According to r2SCAN meta-GGA, Y2Cu3AgAl4 in #115 has an Al 3p electron count per atom (filled states) of 2.5 and an E_F-referenced center of mass of the occupied Al 3p partial DOS of -2.74 eV.

According to r2SCAN meta-GGA, barentsite (Na7Al(CO3)2(HCO3)2F4) (remark: without LO-TO splitting) has a highest optical phonon frequency at Γ of 2653 cm-1.

At the r²SCAN+D3(BJ) level, a 2D sheet of Hf2NbTe2 in #139 (1 ML) shows a mean NN distance of 2.942 Å, a thickness between the outermost atoms of 5.951 Å and a unit-cell parameter a of 3.640 Å.

At the HSE06 hybrid DFT level, Sr2ZnCoO4 in Pmc21 shows a largest local moment of 2.43 Bohr magnetons, a spontaneous magnetization of 0.00 T and an energetic preference for ferromagnetism over the lowest-lying alternative ordering of -73 meV per magnetic atom.